DFT results

r2SCAN+rVV10 with HSE06 band edges predicts that a Ga substitutional on Ti in TiS₂ (R3̄m) (in the growth that favours it most) (remark: further charges may be stable) has a ΔE_f(q = +1) with the Fermi energy at the VBM of 1.68 eV and a ΔE_f(q = -1) with the Fermi energy at the VBM of 1.53 eV. r2SCAN gives LaGaN (R-3m) a bulk modulus B_0 of 96 GPa. r2SCAN predicts that K₇TaS₆O₂₄ (R3̄) has a distance to the convex hull of 0.0 meV/atom, an atomisation energy per atom of 4.61 eV per atom, a D_calc of 2.76 g/cm³ and a DFT+SOC formation energy of -1.985 eV per atom. r2SCAN predicts that a Sc–Ta defect pair (Sc_{Hf}–Ta_{Hf}) in HfO₂ (Pca2₁) has a binding energy E_b (Sc_{Hf}× + Ta_{Hf}• -> (Sc_{Hf}–Ta_{Hf})•, isolated defects minus complex) of 0.11 eV, a binding energy E_b (Sc_{Hf}′ + Ta_{Hf}• -> (Sc_{Hf}–Ta_{Hf})×, isolated defects minus complex) of 0.24 eV, a binding energy E_b (Sc_{Hf}′ + Ta_{Hf}× -> (Sc_{Hf}–Ta_{Hf})′, isolated defects minus complex) of 0.08 eV and a binding energy E_b (Sc_{Hf}′ + Ta_{Hf}′ -> (Sc_{Hf}–Ta_{Hf})′′, isolated defects minus complex) of -0.12 eV. r2SCAN+rVV10 gives a randomly substituted solid solution of WSe₁.₂₅S₀.₇₅ (P6₃/mmc) an average first-neighbour W–S interatomic distance of 2.41 Å and an average first-neighbour W–Se interatomic distance of 2.53 Å. r2SCAN shifted to the HSE06 gap gives Ag8SiS6 (Pmn21) a refractive index for 589 nm light polarised parallel to the a-axis of 2.93, a refractive index n along [010] at λ = 589 nm of 2.87 and a refractive index at 589 nm for light polarized along c of 2.88. r2SCAN+rVV10 predicts that a-Ge–As–Sb–Te (22 at.% Ge, 11 at.% As, 5 at.% Sb and 62 at.% Te) (remark: a learned potential made the glass) has a material density of 5.451 g/cm³, a Young's modulus E of 21.739 GPa, a ⟨CN⟩ of 2.690, an average distance between bonded atoms of 2.696 Å and a formation energy relative to the pure elements of 0.058 eV per atom. r2SCAN predicts that Mn3Co3Si2 (R3m) has an unscreened Drude ħω_p of 2.83 eV, a smallest eigenvalue of the unscreened plasma frequency tensor of 2.09 eV, a position of the lowest plasmon resonance of 21.00 eV, an absorptance averaged over the solar spectrum in the opaque limit of 50 %, a VLT (10 nm film) of 20 % and a width of the hyperbolic frequency range of 0.00 eV. PBEsol predicts that Cr₂B (Fddd) (+3.6% biaxial strain in the (001) plane, other dimensions held) has an electronic density of states near the Fermi level (within about 0.4 eV) of 0.872 states/eV per atom, a strain energy per atom of 51.55 meV/atom and a mean biaxial stress (tension positive) of 23.03 GPa. r2SCAN+rVV10 shifted to the HSE06 gap gives CdCaCl₄ (P2/m) a refractive index at 589 nm for light polarized along c of 1.75, a refractive index for 589 nm light polarised parallel to the a-axis of 1.80 and a refractive index n along [010] at λ = 589 nm of 1.80. r2SCAN with HSE06 band edges predicts that an Al substitutional on Mg in Zn₇MgO₈ (P3m1) (in the growth that favours it most) has an E_form (E_F at midgap) of -1.10 eV. r2SCAN shifted to the HSE06 gap predicts that ZnSr₂S₃ (Pnma) has a n_∞ of 2.20, an ε_∞ of 4.85, an optical constant n at 589 nm of 2.29, a long-wavelength Δn of 0.018, a birefringence Δn at 589 nm of 0.022 and an Abbe's number of 19. r2SCAN gives InMg₂La₂ (C2/m) a stiffness matrix element C44 of 34.8 GPa, a stiffness matrix element C55 of 20.0 GPa, a stiffness matrix element C66 of 21.5 GPa, a stiffness matrix element C15 of 13.9 GPa, a stiffness matrix element C25 of 5.5 GPa and a stiffness matrix element C35 of 6.1 GPa. r2SCAN gives Sn₂Pd₂Nd (P4/nmm) (remark: 4f levels left out) a theoretical energy gap of 0.00 eV. PBEsol predicts that AuMg4 (I4/mmm) has an average volume per atom of 20.1 A^3/atom. r2SCAN+D3(BJ) predicts that the (110) surface plane of AlCu₂TeSe₂ (Cmc2₁) (11.9 Å film) has an electronic density of states near the Fermi level (within about 0.2 eV) of 0.587 states/eV per atom. r2SCAN+rVV10 with HSE06 band edges gives Cr on Y's site in RbYS2 (R-3m) (in the growth that favours it most) (remark: further charges may be stable) a ΔE_f(q = +4) with the Fermi energy at the VBM of 1.29 eV, a ΔE_f(q = +3) with the Fermi energy at the VBM of 0.58 eV, a ΔE_f(q = +2) with the Fermi energy at the VBM of 0.37 eV, a ΔE_f(q = 0) with the Fermi energy at the VBM of 0.77 eV, a ΔE_f(q = -1) with the Fermi energy at the VBM of 3.37 eV and a ΔE_f(q = -2) with the Fermi energy at the VBM of 6.95 eV. optB86b-vdW predicts that Mg2Sn2PAs3 (C2) has a ΔH_f of -0.31 eV per atom. r2SCAN gives MnCaBaS₃ (Pnma) a distance to the convex hull of 69 meV/atom, an atomisation energy per atom of 4.66 eV per atom and a D_calc of 3.72 g/cm³. HSE06 predicts that ZnHgSrF₆ (P3̄1c) has a theoretical energy gap of 4.93 eV. r2SCAN predicts that Co₄TaZr (F4̄3m) has a modulus of the Zr atomic spin moment with SO coupling of 0.17 μ_B, a modulus of the Co atomic spin moment with SO coupling of 1.42 μ_B and a total spin moment (SOC included) of 4.83 μB per formula unit. r2SCAN+rVV10 with HSE06 band edges predicts that Mg on Al's site in CuAlSnSe4 (I-4) (in the growth that favours it most) has an E_form (E_F at midgap) of 0.65 eV. r2SCAN gives YLaO₂Te (I4mm) (at 600 K) a 3rd-order/2nd-order force ratio in percent for thermal displacements with classical statistics of 21, a 4ph percentage of the scattering rate of heat-carrying modes of 18 and a percentage of κ_lat carried by phonon coherences of 7. PBEsol predicts that Ba2SrFeO6 (Fm-3m) has a stiffness matrix element C44 of 21.43 GPa, a maximum site-projected spin moment of 2.278 μ_B, a polycrystalline Poisson's ratio ν (Hill average) of 0.344, an isotropic aggregate V_P of 5.320 km s⁻¹, a transverse sound velocity v_t of the polycrystalline aggregate of 2.594 km s⁻¹ and a θ_D from elastic constants of 354.8 K.